Simulation summary

compound	space group	system	theory	result
CaPtIn$_4$ intermetallic	Cmcm	-	r2SCAN	average volume per atom 23.6 Å3/atom
Ca$_5$B$_3$C$_3$N$_3$	R3m	-	r2SCAN+rVV10	average volume per atom 14.9 Å3/atom
ordered In$_{0.5}$Al$_{0.5}$N	R3m	-	PBEsol	Hill shear modulus 74.81 GPa; VRH Young's modulus 194.5 GPa; elastic stiffness constant C$_{11}$ 278.0 GPa; elastic stiffness constant C$_{12}$ 103.7 GPa; elastic stiffness constant C$_{13}$ 89.20 GPa
RbPt$_2$S$_3$ (rubidium platinum sulfide)	R$\bar{3}$m	-	PBE	ρ$_{calc}$ 6.24 g cm⁻³; decomposition energy (negative if stable) -55 meV/atom; E$_{coh}$ per atom 4.20 eV per atom
ordered GaSb$_{0.75}$P$_{0.25}$	P$\bar{4}$3m	-	PBEsol	average volume per atom 26.2 Å3/atom
CsSiPTe	Cc	-	r2SCAN+rVV10	net magnetic moment μ 0.00 Bohr magnetons per atom
BaSr$_2$Te$_4$ (barium strontium telluride)	Immm	-	r2SCAN+rVV10	net magnetic moment μ 0.00 Bohr magnetons per atom
MnV2O4	I41/a	double counting: following, kelvin: 600	PBEsol+DMFT at 600 K, paramagnetic	DMFT spectral gap in the paramagnetic state 0.8 eV; largest long-time local moment (z component, paramagnetic DMFT) 4.8 Bohr magnetons; largest instantaneous local magnetic moment along one axis from DMFT 4.84 Bohr magnetons